crystal, symmetry, case, method, remark, result, experimental value
Al3Cu2FeZrSc2, "Amm2, orthorhombic", -, r²SCAN, -, energy above hull (E_hull) 76 meV per atom; atomisation energy per atom 4.50 eV per atom; DOS at E_F 0.66 per eV per atom; unrenormalised electronic heat capacity coefficient 14.13 mJ/(mol K²); mass per unit volume 4.95 g/cc, -
ordered CuSe0.5Te0.5, "I-42d, tetragonal", -, PBEsol+DMFT, -, electronic specific heat coefficient 3.094 mJ/(mol K²), -
Si24.9Al11.1B3.6O38.1N22.4 glass, -, -, r2SCAN+rVV10, a learned potential made the glass, phonon entropy at 300 K 1.46 k_B per atom; ZPVE 106 meV per atom, -
Ca2SiF8, "C2/m, monoclinic", -, r²SCAN, -, vibrational entropy at 50 K 14 J/(mol K); vibrational entropy at 100 K 55 J/(mol K); vibrational entropy at 200 K 146 J/(mol K); vibrational entropy at 298 K 226 J/(mol K); vibrational entropy at 600 K 393 J/(mol K); vibrational entropy at 1000 K 527 J/(mol K), -
Pd2V, "Cmcm, orthorhombic", -, PBEsol+DMFT, -, electronic specific heat coefficient 14.580 mJ/(mol K²), -
InAg7, "Fm-3m, cubic", -, r²SCAN, -, vibrational entropy at 50 K 57.6 J/(mol K); vibrational entropy at 100 K 153.6 J/(mol K); vibrational entropy at 200 K 279.2 J/(mol K); vibrational entropy at 298 K 356.0 J/(mol K); vibrational entropy at 600 K 493.6 J/(mol K); vibrational entropy at 1000 K 595.2 J/(mol K), -
Ti4ON, I41md, -, "r2SCAN, harmonic, at constant volume", -, r²SCAN-calculated harmonic lattice heat capacity C_v at 298 K 118.2 J/(mol K), -
EuCaBaSb2, "Cmc2_1, orthorhombic", -, r2SCAN+rVV10, -, energy above hull (E_hull) 15 meV per atom; atomisation energy per atom 3.75 eV per atom; DOS at E_F 0.05 per eV per atom; unrenormalised electronic heat capacity coefficient 0.55 mJ/(mol K²); mass per unit volume 5.15 g/cc; formation enthalpy with spin-orbit coupling -1.265 eV per atom, -
Ni, "Pm-3n, cubic", -, PBEsol+DMFT, -, electronic specific heat coefficient 21.61 mJ/(mol K²), Ni (Fm-3m): Sommerfeld coefficient 7.3 mJ/(mol K²) (below 5 K)
"non-crystalline cobalt-chromium-aluminum-boron (51 at.% Co, 16 at.% Cr, 8 at.% Al and 25 at.% B)", -, -, r²SCAN, a learned potential made the glass, phonon entropy at 300 K 2.74 k_B per atom; ZPVE 54.2 meV per atom, -
Al2NiAgCo4, "Cmmm, orthorhombic", -, PBEsol+DMFT, -, electronic specific heat coefficient 87.04 mJ/(mol K²), -
Pd2Ge, "P6_3/mmc, hexagonal", -, PBEsol+DMFT, -, electronic specific heat coefficient 3.045 mJ/(mol K²), -
AuPd3Ca2As4, "P-4m2, tetragonal", -, r²SCAN, -, energy above hull (E_hull) 77 meV per atom; atomisation energy per atom 3.85 eV per atom; DOS at E_F 0.27 per eV per atom; unrenormalised electronic heat capacity coefficient 6.5 mJ/(mol K²); mass per unit volume 7.60 g/cc; formation enthalpy with spin-orbit coupling -0.709 eV per atom, -
Hf16.2Sc16.2Y4.4O63.2 glass, -, -, r2SCAN+rVV10, a learned potential made the glass, phonon entropy at 300 K 2.35 k_B per atom; ZPVE 66.9 meV per atom, -
Ba3RhC3N3, "P6_3/m, hexagonal", -, r²SCAN, -, isochoric molar heat capacity at 50 K 70 J/(mol K); isochoric molar heat capacity at 100 K 119 J/(mol K); isochoric molar heat capacity at 200 K 168 J/(mol K); isochoric molar heat capacity at 298 K 193 J/(mol K); isochoric molar heat capacity at 600 K 222 J/(mol K); isochoric molar heat capacity at 1000 K 236 J/(mol K), -
CsFe3(SeO3)2F6, P-3m1, -, r2SCAN+U, -, isochoric molar heat capacity at 50 K 85 J/(mol K); isochoric molar heat capacity at 100 K 182 J/(mol K); isochoric molar heat capacity at 200 K 301 J/(mol K); isochoric molar heat capacity at 298 K 360 J/(mol K); isochoric molar heat capacity at 600 K 421 J/(mol K); isochoric molar heat capacity at 1000 K 437 J/(mol K), -
Ir2MgSi2, "I4/mmm, tetragonal", -, r²SCAN, -, energy above hull (E_hull) 48 meV per atom; atomisation energy per atom 5.76 eV per atom; DOS at E_F 0.26 per eV per atom; unrenormalised electronic heat capacity coefficient 3.05 mJ/(mol K²); mass per unit volume 9.81 g/cc; formation enthalpy with spin-orbit coupling -0.676 eV per atom, -
Bi2Sr3, "R-3, rhombohedral", -, r2SCAN+rVV10, -, isochoric molar heat capacity at 50 K 77.5 J/(mol K); isochoric molar heat capacity at 100 K 109.0 J/(mol K); isochoric molar heat capacity at 200 K 120.5 J/(mol K); isochoric molar heat capacity at 298 K 122.5 J/(mol K); isochoric molar heat capacity at 600 K 124.0 J/(mol K); isochoric molar heat capacity at 1000 K 124.5 J/(mol K), -
Pd3Ge, "I4/mcm, tetragonal", at a pressure of 9 GPa, PBEsol+DMFT, -, electronic specific heat coefficient 1.360 mJ/(mol K²), -
SnCa3Te4, "P4/mmm, tetragonal", -, r2SCAN+rVV10, -, vibrational entropy at 50 K 56.0 J/(mol K); vibrational entropy at 100 K 146.4 J/(mol K); vibrational entropy at 200 K 267.2 J/(mol K); vibrational entropy at 298 K 344.0 J/(mol K); vibrational entropy at 600 K 480.8 J/(mol K); vibrational entropy at 1000 K 582.4 J/(mol K), -
Sc4P3Se, Pm-3m, -, GGA-PBEsol, -, min. optical phonon freq. at Γ (imag. as negative) 118.2 cm⁻¹; α_V/3 (300 K) 10.16 ×10⁻⁶ K⁻¹; Grüneisen coefficient at a temperature of 300 K 1.554; C_p at 300 K 182.88 J/(mol K); entropy S at T = 298.15 K 199.92 J/(mol K), -
Li2B4O7, I41cd, -, r²SCAN, -, isochoric molar heat capacity at 50 K 14 J/(mol K); isochoric molar heat capacity at 100 K 49 J/(mol K); isochoric molar heat capacity at 200 K 118 J/(mol K); isochoric molar heat capacity at 298 K 172 J/(mol K); isochoric molar heat capacity at 600 K 259 J/(mol K); isochoric molar heat capacity at 1000 K 296 J/(mol K), "heat capacity 183.05 J/(mol K) (single crystal, 298.15 K, drop calorimetry)"
Rh2FeSe4, "C2/m, monoclinic", -, r²SCAN, -, vibrational entropy at 50 K 22.4 J/(mol K); vibrational entropy at 100 K 78.4 J/(mol K); vibrational entropy at 200 K 173.6 J/(mol K); vibrational entropy at 298 K 237.3 J/(mol K); vibrational entropy at 600 K 355.6 J/(mol K); vibrational entropy at 1000 K 444.5 J/(mol K), -
MgNi7, "Fm-3m, cubic", -0.5% biaxial strain parallel to (001), PBEsol+DMFT, -, electronic specific heat coefficient 104.64 mJ/(mol K²), -
Sr2NI, "R-3m, rhombohedral", -, r2SCAN+rVV10, -, isochoric molar heat capacity at 50 K 37.2 J/(mol K); isochoric molar heat capacity at 100 K 67.2 J/(mol K); isochoric molar heat capacity at 200 K 87.6 J/(mol K); isochoric molar heat capacity at 298 K 93.6 J/(mol K); isochoric molar heat capacity at 600 K 98.0 J/(mol K); isochoric molar heat capacity at 1000 K 99.2 J/(mol K), -
La3Ni2O7, I4/mmm, -, PBEsol+DMFT, -, electronic specific heat coefficient 59.71 mJ/(mol K²), -
ScO, "P6_3/m, hexagonal", -, r²SCAN, -, energy above hull (E_hull) 115 meV per atom; atomisation energy per atom 6.53 eV per atom; DOS at E_F 0.15 per eV per atom; unrenormalised electronic heat capacity coefficient 0.68 mJ/(mol K²); mass per unit volume 3.09 g/cc, -
Co6ZrSi6, "P6/mmm, hexagonal", -, r²SCAN, -, energy above hull (E_hull) 120 meV per atom; atomisation energy per atom 5.23 eV per atom; DOS at E_F 0.38 per eV per atom; unrenormalised electronic heat capacity coefficient 11.8 mJ/(mol K²); mass per unit volume 6.65 g/cc, -
CaYIn, P63/mmc, -, r²SCAN, -, energy above hull (E_hull) 0.0 meV per atom; atomisation energy per atom 3.38 eV per atom; DOS at E_F 0.15 per eV per atom; unrenormalised electronic heat capacity coefficient 1.05 mJ/(mol K²); mass per unit volume 4.63 g/cc, -
Zn4Y2CaSi4, "Immm, orthorhombic", -, r²SCAN, -, energy above hull (E_hull) 37 meV per atom; atomisation energy per atom 3.70 eV per atom; DOS at E_F 0.32 per eV per atom; unrenormalised electronic heat capacity coefficient 8.2 mJ/(mol K²); mass per unit volume 4.79 g/cc, -
TiCuAl, Imma, -, PBEsol+DMFT, -, electronic specific heat coefficient 16.224 mJ/(mol K²), -
La2Mn3Ge5, Ibam, -, r²SCAN, -, energy above hull (E_hull) 84 meV per atom; atomisation energy per atom 4.21 eV per atom; DOS at E_F 0.45 per eV per atom; unrenormalised electronic heat capacity coefficient 10.7 mJ/(mol K²); mass per unit volume 6.82 g/cc, -